First-principles data

crystal	space group	functional	result
zincblende BP	F-43m	MACE-MPA-0 (machine-learned potential)	cell volume V (Z = 4) 92.87 Å³
ScZr2Al	I4/mmm	rev-vdW-DF2	cell volume V 165.6 Å³; number of atoms in the cell 8